Computed values

| compound | symmetry | system | functional | mean isomer shift against Ir metal [mm/s] |
|---|---|---|---|---|
| CoIr2Rh | I-4m2 | 193Ir nuclear gamma resonance (NGR) spectrum | DFT (r2SCAN) | 0.53 |
| Ge3Ir2Te3 | R-3 | 193Ir nuclear gamma resonance (NGR) spectrum | DFT (r2SCAN) | -0.23 |